Computed values

Compound; Symmetry; Theory; Average QTAIM atomic volume of Zr [Å^3]; Average QTAIM atomic volume of Cu [Å^3]; Average QTAIM atomic volume of Al [Å^3]
Al4 Cu2 Zr3; C2/m; r²SCAN; 15.8; 21.1; 16.2